{"compound": "TaV2 on GaP(001)", "method": "r2SCAN meta-GGA", "interface energy [J/m²]": -0.06}